Simulation summary

orthorhombic dysprosium cobalt silicide (DyCoSi) (space group Pnma, orthorhombic) / SevenNet-l3i5 (machine-learned potential) / unit-cell volume (12 atoms) 199.3 Å³